Simulation summary

At the r2SCAN level, EuPdPb2 (Cmcm) shows an elastic stiffness constant C44 of 12.6 GPa, an elastic stiffness constant C55 of 44.3 GPa and an elastic stiffness constant C66 of 15.2 GPa.